YBiTe$_3$ [P2$_1$/m] by r2SCAN+rVV10 -> DOS effective mass m$_d$* of the conduction band 1.6 m₀, effective density of states in the conduction band at room temperature 5e+19 cm^-3, E$_{CB2}$ − E$_{CB1}$ 0.23 eV, hole eff. mass 0.78 m₀, m$_{dh}$* 1.5 m₀, effective density of states in the valence band at room temperature 4.5e+19 cm^-3
HgZnSSe [P6$_3$mc] by N12-SX -> calculated minimum direct band gap 1.253 eV
TlPu$_2$F$_7$ [Cmmm] by DFT (r2SCAN) -> effective mass of electrons 18.00 m₀
C2/m Al2O3(100) on P21/c La2Si2O7(001) by r2SCAN+rVV10 -> work of separation per unit area 1.09 J/m², shortest interatomic distance across the interface 1.84 Å, dipole potential step across the interface 0.81 eV
RbSb(PO$_4$)$_2$ [P-3] by DFT (r2SCAN) -> in-plane (ab) electron effective mass 0.95 m₀, effective mass of electrons along the crystallographic c axis 1.7 m₀
AsTeSe [C2/m], electrons by r2SCAN+SOC (remark: The undoped crystal's own electrons and holes change the coefficient by 10 μV/K or more up to 10¹⁸ per cm³ at 300 K, up to 10¹⁹ at 600 K and up to 10²⁰ at 900 K, and the second set's often at heavier doping and lower temperature too. Those values, of which some even have their sign reversed, hang on the gap, and on giving electrons and holes the same relaxation time. r2SCAN usually makes a gap too narrow. HSE06 gives these bands a gap of 0.43 eV) -> 600 K Seebeck coefficient when doped to 1e+18 carriers per cubic centimeter 24 uV/K, 600 K Seebeck coefficient when doped to 1e+19 carriers per cubic centimeter -292 uV/K, 600 K Seebeck coefficient when doped to 1e+20 carriers per cubic centimeter -225 uV/K, 600 K Seebeck coefficient when doped to 1e+21 carriers per cubic centimeter -97 uV/K
Sc$_3$MnNi$_8$ [R3m] by DFT (r2SCAN) -> shear modulus of elasticity 71 GPa, Young's modulus (Y) 185 GPa
MgZn$_2$CdS$_2$Se$_2$ [Pm] by hybrid DFT (HSE06) -> average distance between S and its 4 nearest neighbours 2.455 Å